DFT results

triclinic Pb4La2O7 in P-1 was studied in r²SCAN+SOC, where its E_g (r2SCAN+SOC) equals 2.56 eV. The interchange of one Hg atom and one Tl atom in cubic SmScHgTl in F-43m (charge: 0) was studied in r²SCAN, where its swap energy ΔE_swap for two nearby atoms equals 0.11 eV.